First-principles data

CrCo$_3$ intermetallic in I4/mmm / PET-OMat-S (machine-learned potential) / cell volume (Z = 2) 86.09 Å³
Cu2Al6O5(BO3)4 in Cm / r2SCAN+U / cell volume (58 atoms) 634.5 Å³
Ca$_2$MgPt$_2$In$_3$ intermetallic in Cm / r²SCAN / cell volume 361.4 Å³ / number of formula units Z 2
Ta$_6$MoW$_4$Ru intermetallic in Imm2 / SevenNet-l3i5 (machine-learned potential) / cell volume (Z = 2) 405.5 Å³
HfOsSi (hafnium osmium silicide) in F-43m / DFT-LDA / cell volume 213.8 Å³ / number of formula units Z 4
KCaSb (potassium calcium antimonide) in P4/nmm / GGA-PBE / cell volume (Z = 2) 237.5 Å³
corundum-type gallia / SevenNet-0 (machine-learned potential) / cell volume (hexagonal axes) 301.6 Å³ / number of atoms in the cell 30
Ta2Pt3 in Immm / PET-MAD-S 1.6 (machine-learned potential) / cell volume 159.9 Å³ / number of atoms in the cell 10
BaPb$_2$Sn$_3$O$_9$ (barium lead tin oxide) in P4/mmm / MACE-MPA-0 (machine-learned potential) / cell volume 213.2 Å³ / number of formula units Z 1
Rb$_3$K$_2$AuSb$_2$ (rubidium potassium gold antimonide) in R-3m / r2SCAN+rVV10 / cell volume (hexagonal axes) 904.1 Å³ / number of formula units Z 3 / volume per atom 37.67 Å³
LaGeS3 in Pna21 / r²SCAN / cell volume (Z = 4) 459.2 Å³ / volume per atom 22.96 Å³
Bi$_2$SnTe$_5$ (bismuth tin telluride) in C2/m / r2SCAN+rVV10 / cell volume (Z = 4) 1095 Å³
ordered AgInTe$_{0.5}$Se$_{1.5}$ in Fmm2 / r²SCAN / cell volume (32 atoms) 941.4 Å³
GeNi$_3$PtSi$_3$ in Pm / MACE-MPA-0 (machine-learned potential) / cell volume 106.4 Å³ / number of atoms in the cell 8
α-platinum(IV) oxide in P-3m1 / r2SCAN+D3(BJ) / cell volume 34.48 Å³ / number of atoms in the cell 3
B$_2$F$_7$K in C2 / r²SCAN / cell volume 287.0 Å³ / number of atoms in the cell 20 / volume per atom 14.35 Å³
CdIn$_2$SnAs$_4$ (cadmium indium tin arsenide) in I-42m / PBEsol+D3(BJ) / cell volume (16 atoms) 434.2 Å³
ZrTaC (zirconium tantalum carbide) in P3m1 / WC / cell volume 44.95 Å³ / number of formula units Z 1
MoPt intermetallic in Pmma / GGA-PBEsol / cell volume 59.50 Å³ / number of atoms in the cell 4 / volume per atom 14.88 Å³
ZnIn2S4 in P63mc / r2SCAN+rVV10 / cell volume 318.1 Å³ / number of formula units Z 2
MoRu intermetallic in P-6m2 / GGA-PBEsol / cell volume (2 atoms) 28.64 Å³
Rb$_2$CdIn$_4$As (rubidium cadmium indium arsenide) in P4mm / r2SCAN+rVV10 / cell volume 484.0 Å³ / number of formula units Z 2 / volume per atom 30.25 Å³
ordered Ba$_{0.25}$Ca$_{0.75}$S in Cmmm / r²SCAN / cell volume (16 atoms) 411.2 Å³ / volume per atom 25.70 Å³
CoNiAl$_2$ intermetallic in P4/mmm / GGA-PBEsol / cell volume (4 atoms) 46.06 Å³ / volume per atom 11.51 Å³